aluminium selenide (Al2Se3) (space group Cc), 600 K; r²SCAN; lattice heat conductivity 2.4 W m⁻¹ K⁻¹; lattice thermal conductivity κ_pure of isotopically pure material 2.5 W m⁻¹ K⁻¹; lattice thermal conductivity of a polycrystal with 100 nm grains 1.6 W m⁻¹ K⁻¹; lattice thermal diffusivity 1.5 mm²/s; CV per unit volume 1.59 MJ/(m³ K); anharmonic linewidth/frequency (heat-capacity-weighted, %) 2.3
GaYSr2S5 (space group Cmc21), 300 K; r²SCAN; lattice thermal conductivity along the a axis 4.3 W m⁻¹ K⁻¹; b-axis lattice thermal conductivity 1.3 W m⁻¹ K⁻¹; κL along c 1.7 W m⁻¹ K⁻¹
CdMgSeS (space group R3m), 300 K; r2SCAN+rVV10; lattice thermal conductivity along the a axis 9.5 W m⁻¹ K⁻¹; b-axis lattice thermal conductivity 9.5 W m⁻¹ K⁻¹; κL along c 6.5 W m⁻¹ K⁻¹
ScLu3O6 (space group R-3), 600 K; r²SCAN; lattice thermal conductivity along the a axis 6.3 W m⁻¹ K⁻¹; b-axis lattice thermal conductivity 6.3 W m⁻¹ K⁻¹; κL along c 5.5 W m⁻¹ K⁻¹
Ba3NaSbO6 (space group R-3c), 300 K; r²SCAN; lattice heat conductivity 4.0 W m⁻¹ K⁻¹; lattice thermal conductivity κ_pure of isotopically pure material 4.0 W m⁻¹ K⁻¹; lattice thermal conductivity of a polycrystal with 100 nm grains 2.6 W m⁻¹ K⁻¹; lattice thermal diffusivity 1.9 mm²/s; CV per unit volume 2.12 MJ/(m³ K); anharmonic linewidth/frequency (heat-capacity-weighted, %) 2.1
MgSbAsO6 (space group P-31c), 300 K; r²SCAN; lattice thermal conductivity along the a axis 15 W m⁻¹ K⁻¹; b-axis lattice thermal conductivity 15 W m⁻¹ K⁻¹; κL along c 5.9 W m⁻¹ K⁻¹
CsAsOF4 (space group P21/c), 300 K; r²SCAN; lattice heat conductivity 0.53 W m⁻¹ K⁻¹; lattice thermal conductivity κ_pure of isotopically pure material 0.53 W m⁻¹ K⁻¹; lattice thermal conductivity of a polycrystal with 100 nm grains 0.50 W m⁻¹ K⁻¹; lattice thermal diffusivity 0.27 mm²/s; CV per unit volume 1.93 MJ/(m³ K); anharmonic linewidth/frequency (heat-capacity-weighted, %) 6.3
Ac2O2Se (space group P-3m1), 600 K; r²SCAN; lattice thermal conductivity along the a axis 5.2 W m⁻¹ K⁻¹; b-axis lattice thermal conductivity 5.2 W m⁻¹ K⁻¹; κL along c 3.6 W m⁻¹ K⁻¹
hafnium(IV) selenite (Hf(SeO3)2) (space group P21/c), 300 K; r²SCAN; lattice heat conductivity 1.2 W m⁻¹ K⁻¹; lattice thermal conductivity κ_pure of isotopically pure material 1.2 W m⁻¹ K⁻¹; lattice thermal conductivity of a polycrystal with 100 nm grains 1.1 W m⁻¹ K⁻¹; lattice thermal diffusivity 0.59 mm²/s; CV per unit volume 2.00 MJ/(m³ K); anharmonic linewidth/frequency (heat-capacity-weighted, %) 4.5
Ga2MgTe4 (space group I-4), 600 K; r2SCAN+rVV10; lattice heat conductivity 2.0 W m⁻¹ K⁻¹; lattice thermal conductivity κ_pure of isotopically pure material 2.0 W m⁻¹ K⁻¹; lattice thermal conductivity of a polycrystal with 100 nm grains 1.4 W m⁻¹ K⁻¹; lattice thermal diffusivity 1.5 mm²/s; CV per unit volume 1.28 MJ/(m³ K); anharmonic linewidth/frequency (heat-capacity-weighted, %) 2.3
ZrPtBa2O6 (space group Fm-3m), 300 K; r²SCAN; lattice heat conductivity 8.9 W m⁻¹ K⁻¹; lattice thermal conductivity κ_pure of isotopically pure material 9.0 W m⁻¹ K⁻¹; lattice thermal conductivity of a polycrystal with 100 nm grains 5.6 W m⁻¹ K⁻¹; lattice thermal diffusivity 3.7 mm²/s; CV per unit volume 2.43 MJ/(m³ K); anharmonic linewidth/frequency (heat-capacity-weighted, %) 1.5
Ag3(CO3)2 (space group P-1), at 300 K; r2SCAN+rVV10; lattice heat conductivity 1.4 W m⁻¹ K⁻¹; lattice thermal conductivity κ_pure of isotopically pure material 1.4 W m⁻¹ K⁻¹; lattice thermal conductivity of a polycrystal with 100 nm grains 1.3 W m⁻¹ K⁻¹; lattice thermal diffusivity 0.62 mm²/s; CV per unit volume 2.25 MJ/(m³ K); anharmonic linewidth/frequency (heat-capacity-weighted, %) 7.5
MoNbSnO6 (space group P42nm), 300 K; r2SCAN+U; lattice thermal conductivity along the a axis 19 W m⁻¹ K⁻¹; b-axis lattice thermal conductivity 19 W m⁻¹ K⁻¹; κL along c 21 W m⁻¹ K⁻¹
La2MgO2Se2 (space group P-4m2), at 300 K; r²SCAN; lattice thermal conductivity along the a axis 9.1 W m⁻¹ K⁻¹; b-axis lattice thermal conductivity 9.1 W m⁻¹ K⁻¹; κL along c 2.7 W m⁻¹ K⁻¹
Bi2YbO4I (space group P4/mmm), 300 K; r²SCAN; lattice heat conductivity 6.0 W m⁻¹ K⁻¹; lattice thermal conductivity κ_pure of isotopically pure material 6.0 W m⁻¹ K⁻¹; lattice thermal conductivity of a polycrystal with 100 nm grains 4.5 W m⁻¹ K⁻¹; lattice thermal diffusivity 3.0 mm²/s; CV per unit volume 1.96 MJ/(m³ K); anharmonic linewidth/frequency (heat-capacity-weighted, %) 2.9
CaLaAsSe (space group R3m), at 600 K; r2SCAN+rVV10; lattice heat conductivity 3.2 W m⁻¹ K⁻¹; lattice thermal conductivity κ_pure of isotopically pure material 3.2 W m⁻¹ K⁻¹; lattice thermal conductivity of a polycrystal with 100 nm grains 2.5 W m⁻¹ K⁻¹; lattice thermal diffusivity 2.2 mm²/s; CV per unit volume 1.46 MJ/(m³ K); anharmonic linewidth/frequency (heat-capacity-weighted, %) 1.9